## Li3BaCd (Fmm2, #42)
DFT (r2SCAN) results
formation energy: -0.13 eV/atom